orthorhombic calcium titanate (Pnma), gap: G0W0, wavelength: 589, thickness: 500 / r2SCAN with independent particles and G0W0's gap / spread in the absorption edge across light polarizations 0.01 eV / α at λ = 589 nm 0.00 per μm / high-frequency dielectric constant ε_∞ in the independent-particle approximation 4.83 / reciprocal dispersive power 22.0 [experiment: electronic permittivity 6 (square of refractive index)]
ordered GeI0.5Cl1.5 (Cm), gap: HSE06, wavelength: 589, thickness: 500 / r2SCAN with independent particles and HSE06's gap / spread in the absorption edge across light polarizations 2.31 eV / photovoltaic efficiency limit for an absorber thickness of 500 nm 29.2 % / high-frequency dielectric constant ε_∞ in the independent-particle approximation 4.32
tetragonal zircon bismuth vanadate (I4_1/amd), gap: own, wavelength: 589, thickness: 500 / r2SCAN with independent particles and r2SCAN's gap / spread in the absorption edge across light polarizations 0.14 eV / α at λ = 589 nm 0.00 per μm / photovoltaic efficiency limit for an absorber thickness of 500 nm 6.1 % / high-frequency dielectric constant ε_∞ in the independent-particle approximation 5.80 / reciprocal dispersive power 9.0
cubic boron arsenide (F-43m), gap: HSE06, wavelength: 589, thickness: 500 / r2SCAN with independent particles and HSE06's gap / spread in the absorption edge across light polarizations 0.00 eV / α at λ = 589 nm 0.00 per μm / photovoltaic efficiency limit for an absorber thickness of 500 nm 0.0 % / high-frequency dielectric constant ε_∞ in the independent-particle approximation 8.50
Li3Au2I5 (C222_1), gap: HSE06, wavelength: 589, thickness: 500 / r2SCAN+rVV10 with independent particles and HSE06's gap / spread in the absorption edge across light polarizations 0.24 eV / α at λ = 589 nm 0.00 per μm / photovoltaic efficiency limit for an absorber thickness of 500 nm 0.6 % / high-frequency dielectric constant ε_∞ in the independent-particle approximation 4.20 / reciprocal dispersive power 17.9